Y5HfN6 [C2/m, monoclinic] (external pressure of 15 GPa) was studied in MS0, where its density of states within about 0.4 eV of the Fermi level equals 0.113 states/eV per atom.
Nb2PdTe6 [C2/m, monoclinic] (spin-orbit: if heavy) was studied in Eliashberg theory (on r²SCAN's linear response, with PBEsol's spin-orbit correction), where its superconducting temperature by isotropic Eliashberg theory in r2SCAN, with any correction for spin-orbit coupling equals 0.2 K, its superconducting temperature by anisotropic Eliashberg theory in r2SCAN, with any correction for spin-orbit coupling equals 0.2 K, its electron-phonon coupling λ in r2SCAN, with any correction for spin-orbit coupling equals 0.41, its logarithmic mean energy of the phonons that couple in r2SCAN, with any correction for spin-orbit coupling equals 11.4 meV, its Sommerfeld coefficient γ in r2SCAN, with any correction for spin-orbit coupling equals 11.36 mJ/(mol K²) and its London penetration depth without defects in r2SCAN, with any correction for spin-orbit coupling equals 108 nm.